First-principles data

When VRh2Cu (Ama2) (on the lattice of VRh2Pt) is calculated with r2SCAN, the density of states within about 0.2 eV of the Fermi level is 0.578 states/eV per atom.
We ran RPBE on the NdPd₃S₄(211) surface (Pm3̄n, No. 223) (remark: on (211), next to Nd and S) and found that its energy of O2's fragments side by side in RPBE is -2.44 eV.
When La₃NiGeS₇ (P1, No. 1) is calculated with r2SCAN shifted to the HSE06 gap, the calculated onset above band gap is 0.04 eV, the onset of direct absorption at 10 per μm is 2.30 eV, the direct absorption at 589 nm is 0.00 per μm and the efficiency of an ideal solar cell 0.5 μm thick by direct absorption is 8.2 %.
We ran r2SCAN on Rh4Pt8In (C2/m) and found that its states at Fermi level with spin-orbit coupling is 1.16 per eV per atom.